Simulation summary

Ba3Fe3NbO14Si2 in No. 150
functional: r2SCAN+U
slope of ω(P) for the highest-energy phonon: 4.8 cm-1/GPa
γi of the highest-frequency mode: 0.44
minimum phonon Gruneisen parameter with a low-frequency cutoff of 50 cm-1: -5.8
bulk modulus (K): 90 GPa

Li2CeNdSe4 in P2/m
functional: r2SCAN+rVV10
distance between the nearest lithium and selenium atoms: 2.87 angstrom
distance between the nearest neodymium and selenium atoms: 2.95 angstrom
distance between the nearest cerium and selenium atoms: 2.96 angstrom